First-principles data

Ga1 Ir2 Zn3 [C2/c] by DFT-r2SCAN -> EFG V_zz (Ga) 15.5 ×10²¹ V/m², gallium electric field gradient (EFG) asymmetry parameter 0.98, size of the Ga NMR quadrupolar coupling C_Q 64.0 MHz, highest nuclear quadrupole resonance frequency of gallium 36.7 MHz
BaCa2Si3O9 [P-1], (100) surface, ending in O over O and O by DFT-r2SCAN -> E_surf 0.7 J m⁻²
TlScGa2Br6 [R3] by r2SCAN + SOC -> r2SCAN E_g w/ SOC 2.23 eV
Au2 Ba1 Se4 Sn1 [I222] by r2SCAN+rVV10 shifted to the HSE06 gap -> n (E ∥ a, λ = 589 nm) 3.37, refractive index n along [010] at λ = 589 nm 3.41, refractive index n_c at 589 nm 2.95